compound, symmetry, theory, result
SiO(SO4), I212121, r2SCAN meta-GGA, conventional cell volume (Z = 4) 473.2 Å³
Mo2CuNi, Pmm2, r2SCAN meta-GGA, unit cell volume 52.92 Å³; number of atoms in the cell 4
Ge4Sn4SeS3Te4, Pm, PET-OMAD-S (machine-learned potential), conventional cell volume 404.9 Å³; number of formula units Z 1
GeV2O7, C2/c, r2SCAN meta-GGA, volume of the unit cell (Z = 4) 393.6 Å³